Cl₆CsI (112̄0) (space group R3̄m, no. 166), 20.0 Å film / PBEsol / computed minimum direct band gap 2.170 eV
MgRh3Ga2 (space group P4/mmm) / r2SCAN / bulk modulus B_0 175 GPa